Calculated properties

* K2BaSrCl6 (P21/c): r2SCAN+rVV10 unit-cell volume (20 atoms) 651.2 Å³, volume per atom 32.56 Å³
* Pd2AlSi2 (P-3m1): MACE-MPA-0 (machine-learned potential) volume of the conventional unit cell (Z = 1) 78.20 Å³, volume per atom 15.64 Å³
* Al1 Cu2 La1 Mg1 (I4̄m2): PET-OMat-S (machine-learned potential) volume of the unit cell (Z = 2) 199.5 Å³
* Ge4 Si1 Sn1 (Imm2): GGA-PBEsol cell volume V (Z = 2) 290.8 Å³, volume per atom 24.23 Å³
* Ga1 O1 Sc3 (P6₃/mmc): MACE-MPA-0 (machine-learned potential) volume of the conventional unit cell (10 atoms) 168.0 Å³, volume per atom 16.80 Å³
* B2 C2 Sc1 (P4/mbm): r²SCAN unit-cell volume 90.70 Å³, number of atoms in the cell 10
* Al1 Ga1 I6 Sn1 (R3): SCAN+rVV10 cell volume V (hexagonal axes, 27 atoms) 1096 Å³
* Nb1 O6 V2 (P1): r2SCAN+U cell volume V (9 atoms) 103.0 Å³
* L12 TiAl₃: PET-MAD-S 1.6 (machine-learned potential) volume of the conventional unit cell 62.04 Å³, number of formula units Z 1, volume per atom 15.51 Å³
* Bi1 In1 Sn2 (Pmmn): r2SCAN+rVV10 unit cell volume (8 atoms) 225.1 Å³
* Mg6 Si1 Sn2 (Immm): PET-OMat-S (machine-learned potential) unit cell volume (Z = 2) 443.0 Å³, volume per atom 24.61 Å³
* Al1 B3 P4 (P4̄m2): MACE-MPA-0 (machine-learned potential) cell volume V (8 atoms) 107.4 Å³
* Br1 I5 K1 Na2 Y1 (P1): HSE06 conventional cell volume (Z = 1) 423.4 Å³, volume per atom 42.34 Å³
* ordered PBr₀.₅Cl₃.₅ (P2₁): r2SCAN+rVV10 unit-cell volume 557.6 Å³, number of atoms in the cell 20
* C1 Ge6 Pb1 Si6 (Cm): BEEF-vdW cell volume V 591.9 Å³, number of atoms in the cell 28
* ScNbN2 (P63/mmc): PET-OMat-S (machine-learned potential) unit cell volume 88.02 Å³, number of atoms in the cell 8, volume per atom 11.00 Å³
* Ba1 Ca5 O8 Zr1 (Immm): HSE06 volume of the conventional unit cell 469.4 Å³, number of atoms in the cell 30
* Mg2 O4 Zr1 (Imma): PET-MAD-S 1.6 (machine-learned potential) conventional cell volume (Z = 4) 331.4 Å³
* Ga1 I6 Sc1 Tl2 (R3): r2SCAN+rVV10 unit cell volume (hexagonal axes) 1198 Å³, number of atoms in the cell 30, volume per atom 39.94 Å³
* AuSbO2 (R-3m): SevenNet-0 (machine-learned potential) unit cell volume (hexagonal axes) 215.5 Å³, number of formula units Z 3, volume per atom 17.96 Å³
* O3 Sr2 Zn1 (Immm): GGA-PBEsol unit cell volume 175.8 Å³, number of formula units Z 2
* B2 O6 Pt1 Si1 (R3̄): GGA-PBEsol unit-cell volume (hexagonal axes) 266.1 Å³, number of atoms in the cell 30
* Cd1 Li1 Sb1 (F4̄3m): r2SCAN+rVV10 volume of the unit cell 293.9 Å³, number of atoms in the cell 12
* Co2 Ni2 Ru1 (C2/m): HSEsol (remark: doubtful) unit cell volume (10 atoms) 116.2 Å³, volume per atom 11.62 Å³
* Ge1 Sn1 (P6₃mc): PET-MAD-S 1.6 (machine-learned potential) unit cell volume 116.2 Å³, number of formula units Z 2, volume per atom 29.06 Å³
* Ca5 Te7 Y2 (I4/mmm): r2SCAN+rVV10 volume of the conventional unit cell 863.2 Å³, number of atoms in the cell 28, volume per atom 30.83 Å³
* Ca1 F8 Mg3 (Pm3̄m): GGA-PBEsol unit-cell volume (12 atoms) 130.4 Å³, volume per atom 10.87 Å³
* C1 Cd1 F1 K1 O3 (P6̄m2): r²SCAN cell volume 97.37 Å³, number of atoms in the cell 7, volume per atom 13.91 Å³
* F6 K1 Ni2 (C2/c): PBE+U volume of the conventional unit cell 533.5 Å³, number of atoms in the cell 36
* Si2GeO6 (C2): PET-OMat-S (machine-learned potential) unit cell volume (18 atoms) 245.6 Å³
* Rb2CuTi2F12 (C2/m): r2SCAN+U conventional cell volume (34 atoms) 547.4 Å³
* As2 K1 Mn2 (I4/mmm): r²SCAN unit cell volume 226.6 Å³, number of formula units Z 2